Computed values

When parkerite-type Rh3Bi2Se2 is calculated with r²SCAN, the total spin moment per formula unit is 0.00 μB.